DFT results

crystal; symmetry; theory; result
FeAs2; Pnnm; GGA-PBEsol; "unit-cell volume 88.26 Å³; number of atoms in the cell 6"
V3Fe3Co2 intermetallic; No. 115; LDA; "volume of the conventional unit cell 87.47 Å³; number of formula units Z 1"
Co5Cu intermetallic; No. 187; r²SCAN; "volume of the unit cell (Z = 1) 64.96 Å³; volume per atom 10.83 Å³"
lanthanum yttrium aluminum oxide (LaYAl2O6); No. 123; AM05; "volume of the unit cell (10 atoms) 103.9 Å³; volume per atom 10.39 Å³"
calcium aluminum phosphide (Ca3AlP3); No. 64; r²SCAN; "unit cell volume 1309 Å³; number of formula units Z 8"
Ca2ZnNi2 intermetallic; No. 71; GGA-PBEsol; "cell volume V 184.3 Å³; number of atoms in the cell 10"
TaWV2C4; P2/m; GGA-PBEsol; cell volume V (Z = 1) 77.61 Å³
strontium boride (SrB6); No. 221; GGA-PBE; "unit cell volume 74.50 Å³; number of formula units Z 1; volume per atom 10.64 Å³"
indium aluminum antimonide (InAl2Sb3); No. 44; SevenNet-0+D3(BJ) (machine-learned potential); cell volume (Z = 2) 372.4 Å³
rock-salt SnP; -; LDA; "conventional cell volume (8 atoms) 167.0 Å³; volume per atom 20.88 Å³"
KLaTiO4; P4/nmm; r²SCAN; "unit-cell volume (Z = 2) 207.8 Å³; volume per atom 14.84 Å³"
francium palladium sulfide (FrPdS2); No. 63; HSE06; volume of the unit cell (Z = 4) 613.0 Å³
Fe7Co4Pt3 intermetallic; No. 123; PET-OMat-S (machine-learned potential); "cell volume 175.8 Å³; number of formula units Z 1"
indium antimonide (InSb); No. 166; vdW-DF-C09; "cell volume V (hexagonal axes, Z = 3) 169.1 Å³; volume per atom 28.19 Å³"
copper indium vanadium oxide (CuInV2O6); No. 123; GGA-PBEsol; volume of the unit cell (Z = 1) 104.9 Å³
AlSb2S4Br; No. 12; r²SCAN+rVV10; unit cell volume (Z = 2) 368.5 Å³
Tl2Ag2SeS; No. 99; GGA-PBEsol; "cell volume 140.7 Å³; number of formula units Z 1"
CdZn6Se2Te5; No. 160; LDA; "unit cell volume (hexagonal axes) 1116 Å³; number of formula units Z 3"
sodium tungsten oxide (Na2W2O7); No. 36; r²SCAN; "cell volume 552.6 Å³; number of atoms in the cell 44; volume per atom 12.56 Å³"
cerium hafnium oxide (CeHf2O6); No. 60; PBE0; "conventional cell volume (36 atoms) 457.9 Å³; volume per atom 12.72 Å³"
VSnS2Se2; No. 164; r²SCAN+rVV10; unit cell volume (6 atoms) 131.9 Å³
neodymium iridium boride (NdIr3B2); No. 191; GGA-PBEsol; unit cell volume (Z = 1) 80.94 Å³
In8P7As; Fmm2; GFN1-xTB (tight binding); "unit-cell volume 1714 Å³; number of formula units Z 4"
ordered Zr0.5Ti0.5VO4; No. 1; MACE-MPA-0 (machine-learned potential); conventional cell volume (12 atoms) 133.2 Å³
SnPb3Br8; P-6m2; rev-vdW-DF2; "unit cell volume 457.6 Å³; number of formula units Z 1"
NiRhAl2; P4/mmm; revPBE; unit-cell volume (Z = 1) 52.01 Å³
scandium niobium oxide (ScNb3O6); No. 182; r²SCAN; "cell volume 241.6 Å³; number of atoms in the cell 20; volume per atom 12.08 Å³"
Cu3SbS4; Pmn21; PET-OMAD-S (machine-learned potential); "cell volume V 302.6 Å³; number of formula units Z 2"
manganese oxide (MnO2); No. 60; HSE06; "unit cell volume 107.9 Å³; number of atoms in the cell 12"
MgInSnBi intermetallic; No. 99; PET-MAD-S 1.6 (machine-learned potential); unit-cell volume (4 atoms) 106.1 Å³
Nb3Ir5 intermetallic; No. 38; PET-OMat-S (machine-learned potential); volume of the conventional unit cell (Z = 2) 251.1 Å³
Ag3IrO4; P4122; r²SCAN; "volume of the unit cell (Z = 4) 432.0 Å³; volume per atom 13.50 Å³"